## PtSn4 [#68]
r²SCAN results
modulus of rigidity (G): 36.5 GPa
elastic modulus (E): 93.5 GPa
Poisson coefficient: 0.28
ρ: 9.29 g/cm3
B: 70.6 GPa
universal anisotropy index A^U: 0.37